First-principles data

formula  symmetry  case  method  remark  computed E_g [eV]  observed
PtAl2 (platinum dialuminide)  I4/mmm  -  r2SCAN meta-GGA  -  0.00  PtAl2 (Fm-3m): band gap 0 eV (a metal, no gap)
HoAlB4  Pbam  -  r2SCAN meta-GGA  4f levels left out  0.00  -
Rb2CdBr4  P21/m  -  HSE06 hybrid DFT  -  4.36  -
W3TiN4  P3m1  -  HSE06 hybrid DFT  -  0.00  -
CsYHgF6  P312  +2% uniaxial strain along [0001], other dimensions held  HSE12+SOC  -  5.90  -
Th2O(AsO3)(AsO4)  Cm  -  HSE06 hybrid DFT  -  4.71  -
Zr3ZnIn2  P4/mmm  -  OFR2  -  0.00  -
Y2MnFeCl2  P3m1  -  HSE06 hybrid DFT  -  0.00  -
Ag3MgF7  C2/m  -  HSE06 hybrid DFT  -  1.61  -
RhTc2O8  C2/m  -  HSE06 hybrid DFT  -  0.32  -
CaYAsS  R3m  -  HSE06 hybrid DFT  -  0.99  -
Hf4CN2  I-4m2  -  HSE06 hybrid DFT  -  0.00  -